First-principles data

Q: What does DFT-r2SCAN give for La5Pt6In11 (Cmmm, no. 65)?
A: The distance to the convex hull is 9 meV per atom, the cohesive energy per atom is 4.53 eV per atom, the total density of states (TDOS) at E_F is 0.25 per eV per atom, the unrenormalised electronic heat capacity coefficient is 12.8 mJ/(mol K²), the density ρ is 10.03 g/cm^3 and the E_form (SOC) is -0.874 eV per atom.

Q: What does DFT-r2SCAN give for Ni2ZnB (C2/m, no. 12)?
A: The distance to the convex hull is 1 meV per atom, the cohesive energy per atom is 4.53 eV per atom, the total density of states (TDOS) at E_F is 0.34 per eV per atom, the unrenormalised electronic heat capacity coefficient is 3.20 mJ/(mol K²) and the density ρ is 8.15 g/cm^3.

Q: What does DFT-r2SCAN give for MgPd2Zn3 (C2/m, no. 12)?
A: The distance to the convex hull is 52 meV per atom, the cohesive energy per atom is 2.84 eV per atom, the total density of states (TDOS) at E_F is 0.28 per eV per atom, the unrenormalised electronic heat capacity coefficient is 3.96 mJ/(mol K²) and the density ρ is 8.18 g/cm^3.

Task: estimate the DFT-r2SCAN result for Sc3HfAg2 (P4/mmm).
Answer: distance to the convex hull 38 meV per atom, cohesive energy per atom 4.18 eV per atom, total density of states (TDOS) at E_F 0.86 per eV per atom, unrenormalised electronic heat capacity coefficient 12.12 mJ/(mol K²), density ρ 6.97 g/cm^3 and E_form (SOC) -0.153 eV per atom

Q: What does DFT-r2SCAN give for MoCrIr6 (P-6m2, no. 187)?
A: The distance to the convex hull is 23 meV per atom, the cohesive energy per atom is 6.76 eV per atom, the total density of states (TDOS) at E_F is 0.62 per eV per atom, the unrenormalised electronic heat capacity coefficient is 11.76 mJ/(mol K²), the density ρ is 19.17 g/cm^3 and the E_form (SOC) is -0.278 eV per atom.

Task: estimate the PBEsol+DMFT result for MnNi3S4 (P-43m, no. 215).
Answer: Sommerfeld parameter γ 9.504 mJ/(mol K²)

Q: What does DFT-r2SCAN give for Sr3Pd2Au2Ge4 (Immm, no. 71)?
A: The distance to the convex hull is 83 meV per atom, the cohesive energy per atom is 3.93 eV per atom, the total density of states (TDOS) at E_F is 0.53 per eV per atom, the unrenormalised electronic heat capacity coefficient is 13.9 mJ/(mol K²), the density ρ is 7.68 g/cm^3 and the E_form (SOC) is -0.671 eV per atom.

Task: estimate the DFT-r2SCAN result for Sc2Ru2In (Immm, no. 71).
Answer: distance to the convex hull 100 meV per atom, cohesive energy per atom 5.05 eV per atom, total density of states (TDOS) at E_F 0.48 per eV per atom, unrenormalised electronic heat capacity coefficient 5.65 mJ/(mol K²) and density ρ 7.20 g/cm^3

Q: What does PBEsol+DMFT give for TiWO4 (C2/m, no. 12) (in the TiVO4 lattice)?
A: The Sommerfeld parameter γ is 5.754 mJ/(mol K²).

Q: What does r²SCAN, harmonic give for Li3BiS3 (R-3, no. 148)?
A: The edge wavenumber ratio ν_high/ν_low for the first gap in the r2SCAN lattice vibration spectrum (1 in the absence of a gap) is 1, the zero-point vibrational energy (ZPVE) from the r2SCAN meta-GGA is 42.5 meV per atom and the phonon entropy at 298 K calculated with r2SCAN is 194.6 J/(mol K).

Q: What does r²SCAN+rVV10 give for CuSn2As3 (Cc, no. 9)?
A: The S_vib at 50 K is 31.8 J/(mol K), the S_vib at 100 K is 84.6 J/(mol K), the S_vib at 200 K is 166.8 J/(mol K), the S_vib at 298 K is 222.0 J/(mol K), the S_vib at 600 K is 324.0 J/(mol K) and the S_vib at 1000 K is 399.6 J/(mol K).

Task: estimate the DFT-r2SCAN result for SnTa3Se6 (P63/mcm, no. 193).
Answer: distance to the convex hull 7 meV per atom, cohesive energy per atom 5.08 eV per atom, total density of states (TDOS) at E_F 0.30 per eV per atom, unrenormalised electronic heat capacity coefficient 7.1 mJ/(mol K²), density ρ 7.88 g/cm^3 and E_form (SOC) -0.840 eV per atom

Task: estimate the DFT-r2SCAN result for Ga3Al (Imm2, no. 44).
Answer: distance to the convex hull 144 meV per atom, cohesive energy per atom 2.88 eV per atom, total density of states (TDOS) at E_F 0.38 per eV per atom, unrenormalised electronic heat capacity coefficient 3.56 mJ/(mol K²) and density ρ 5.65 g/cm^3

Q: What does r²SCAN+rVV10 give for CuHg2GaTe4 (I-42m, no. 121)?
A: The heat capacity C_v at 50 K is 102.4 J/(mol K), the heat capacity C_v at 100 K is 159.2 J/(mol K), the heat capacity C_v at 200 K is 188.0 J/(mol K), the heat capacity C_v at 298 K is 194.4 J/(mol K), the heat capacity C_v at 600 K is 198.4 J/(mol K) and the heat capacity C_v at 1000 K is 199.2 J/(mol K).

Q: What does DFT-r2SCAN give for SrIrGe2Si (I4mm, no. 107)?
A: The distance to the convex hull is 69 meV per atom, the cohesive energy per atom is 4.85 eV per atom, the total density of states (TDOS) at E_F is 0.33 per eV per atom, the unrenormalised electronic heat capacity coefficient is 3.85 mJ/(mol K²), the density ρ is 7.68 g/cm^3 and the E_form (SOC) is -0.577 eV per atom.

Q: What does DFT-r2SCAN give for ScZr2AuN (P4/mmm, no. 123)?
A: The distance to the convex hull is 42 meV per atom, the cohesive energy per atom is 5.89 eV per atom, the total density of states (TDOS) at E_F is 0.31 per eV per atom, the unrenormalised electronic heat capacity coefficient is 3.70 mJ/(mol K²), the density ρ is 8.44 g/cm^3 and the E_form (SOC) is -1.189 eV per atom.